Simulation summary

SrCa2Te3 (space group Immm, No. 71), substitutional nitrogen impurity at the tellurium site (N_{Te}), crystallographic position 4j, x/a = 0.5, y/b = 0, z/c = 0.17 by r²SCAN+rVV10 with HSE06 band edges -> 0–0 transition energy for electron capture starting from charge state 0 1.79 eV, relaxation energy for electron capture in charge state 0 0.62 eV, mean phonon energy of the q → q − 1 electron-capture transition with q = 0 20 meV, S (Huang–Rhys, lower bound) for e⁻ capture at q = 0 31.0, classical barrier for electron capture by multiphonon emission at a center of charge 0 0.54 eV, emission peak energy for radiative electron capture in charge state 0 1.16 eV